Computed values

- MnIrGe$_{2}$ in Pmmn, no. 59: r2SCAN+SOC magneto-crystalline anisotropy energy density K$_{MCA}$ 7.73 MJ/m³, MAE 2.8 meV per magnetic atom, μ₀H_a 31 T, magnetic hardness parameter κ 4.94, upper bound on (BH)_max 79 kJ/m³, total spin magnetisation (μ₀M_spin) 0.63 T